| compound | space group | method | perceptual lightness L* | CIELAB a* (+ red, − green) | CIE b* | C* (CIELAB color) |
|---|---|---|---|---|---|---|
| In$_{2}$Y$_{3}$Te$_{6}$ | C2/m | r2SCAN+rVV10 | 65 | 3 | -12 | 12 |
| CuY$_{4}$Ge$_{8}$ | Pmm2 | r²SCAN | 78 | 1 | 2 | 3 |